DFT results

| Compound | Symmetry | System | experiment | Method | Remark | Result |
|---|---|---|---|---|---|---|
| FeNiRhZn | F-43m, no. 216 | - | - | r2SCAN meta-GGA | - | mean atomic volume 12.5 A^3/atom |
| ferroelectric RDP (RbH2PO4) | - | - | RbH2PO4 (I-42d): refractive index 1.475 (single crystal, at 632.8 nm, along c) | HSE06 hybrid DFT | - | ε∞ 2.20; n 1.48; birefringence 0.032; reflectance R (hν < Eg) 0.038; electronic contribution to the polarizability 7.24 Å³ per formula unit |
| RbHgBr3 | Pm-3m, no. 221 | - | - | optB88-vdW | - | incompressibility 31 GPa |
| Pd2PtIn3 | P-3m1, no. 164 | - | - | HSE12s | - | lowest zone-center optical phonon frequency (negative if imaginary) 50.04 1/cm |
| Lu3Ga5O12 | Ia-3d, no. 230 | O-site F | - | r²SCAN with HSE06 band edges | further charges may be stable | number of unpaired spins in charge state +1 0.00; number of unpaired spins in charge state 0 1 |
| tetragonal TlSe | - | - | - | HSE06 with spin–orbit coupling | - | thermopower S (undoped, T = 300 K) -268 μV/K; thermopower S (undoped, T = 600 K) -173 μV/K; thermopower S (undoped, T = 900 K) -143 μV/K |
| Sc3MoHf3N8 | R-3m | - | - | MVS | - | calculated band gap 0.00 eV |
| Sr3Al2HfO8 | P-3m1, no. 164 | - | - | r2SCAN meta-GGA | - | effective mass of holes in the a–b plane 4.6 m_0; effective mass of holes in the c direction 11 m_0 |
| ordered Hg0.75Zn0.25S | P-43m, no. 215 | missing Zn atom | - | HSE06 hybrid DFT | - | E(+4/+2) - E_VBM 0.53 eV; E_CBM - E(+4/+2) 0.52 eV; E(0/-2) - E_VBM 0.71 eV; E_CBM - E(0/-2) 0.33 eV |
| TiTaMnRu | P4mm, no. 99 | - | - | r2SCAN meta-GGA | - | dNN(Ta–Mn) 2.62 Å; dNN(Ti–Mn) 2.62 Å; dNN(Ti–Ru) 2.67 Å |
| pyrochlore La2Ti2O7 | Fd-3m, no. 227 | - | La2Ti2O7 (P21): optical gap 4.0 eV | DD-r²SCANH with spin-orbit coupling | - | calculated band gap 4.81 eV |
| SrCaCuAl | R3m, no. 160 | - | - | r²SCAN+rVV10 | - | dNN(Cu–Al) 2.51 Å; dNN(Ca–Cu) 3.12 Å; dNN(Sr–Al) 3.30 Å |
| ZnVO3F | P21/m | at 300 K | - | r2SCAN meta-GGA | - | a-axis lattice thermal conductivity of a single 100 nm grain 1.8 W/m-K; lattice thermal conductivity along the b axis within a single 100 nm grain 2.7 W/m-K; intragrain lattice thermal conductivity along c for a grain size of 100 nm 2.2 W/m-K |
| (C6H10N2)Cl2 | P-1, no. 2 | - | - | r²SCAN+rVV10 | - | hole effective mass along a direction 19° from [10−1] 1.0 m_0; hole effective mass along a direction 21° from [101] 2.9 m_0; hole effective mass at 11° from the normal to the ac plane 11 m_0 |
| LiIrS2 | R-3m, no. 166 | - | - | DFT (PBEsol) | without LO-TO splitting | top zone-centre optical mode 340 1/cm |
| Rb2KCdBr5 | I4/mcm, no. 140 | - | - | r²SCAN+rVV10 | - | hull distance 48 meV per atom; cohesion energy 2.91 eV atom⁻¹; crystallographic density Dx 3.87 g/cm³ |